r2SCAN run on CaZn₁₁Ga (space group No. 12) finished: average QTAIM charge of Ca = 1.34 e, average QTAIM charge of Zn = -0.10 e, average QTAIM charge of Ga = -0.25 e
r2SCAN run on MgPdF₆ (space group No. 163) finished: average QTAIM charge of Mg = 1.81 e, average QTAIM charge of Pd = 1.95 e, average QTAIM charge of F = -0.63 e
r2SCAN+rVV10 run on Cs₂CuI₃ (space group No. 15) finished: average QTAIM charge of Cs = 0.81 e, average QTAIM charge of Cu = 0.32 e, average QTAIM charge of I = -0.65 e
r2SCAN+rVV10 run on Tl₄HgF₄ (space group No. 87) finished: average QTAIM charge of Tl = 0.79 e, average QTAIM charge of Hg = 0.02 e, average QTAIM charge of F = -0.79 e
r2SCAN+rVV10 run on MoOCl4 (space group P-1) finished: average QTAIM charge of Mo = 2.38 e, average QTAIM charge of O = -0.66 e, average QTAIM charge of Cl = -0.43 e
r2SCAN run on Ti₃AuC (space group No. 221) finished: average QTAIM charge of Ti = 1.53 e, average QTAIM charge of Au = -2.34 e, average QTAIM charge of C = -2.24 e
r2SCAN run on Mn3FeAs4 (space group P2/m) finished: average QTAIM charge of Mn = 0.86 e, average QTAIM charge of Fe = 0.58 e, average QTAIM charge of As = -0.79 e
r2SCAN+rVV10 run on (NH₄)₂NbOF₅ (space group No. 15) finished: average QTAIM charge of N = -1.17 e, average QTAIM charge of H = 0.51 e, average QTAIM charge of Nb = 2.99 e, average QTAIM charge of O = -1.04 e, average QTAIM charge of F = -0.74 e
r2SCAN+U run on SrMg₁₄MnO₁₆ (space group No. 47) finished: average QTAIM charge of Sr = 1.46 e, average QTAIM charge of Mg = 1.74 e, average QTAIM charge of Mn = 1.46 e, average QTAIM charge of O = -1.71 e